Calculated properties

Q: What does DFT-PBEsol give for Ca4AlGa3O10 in Fmm2 (remark: without LO-TO splitting)?
A: The highest-frequency Γ mode without LO–TO splitting is 773 cm⁻¹.

Task: estimate the r2SCAN+rVV10 result for Cu$_3$P$_2$S$_8$ in P-3m1 (remark: without LO-TO splitting).
Answer: highest-frequency Γ mode without LO–TO splitting 616 cm⁻¹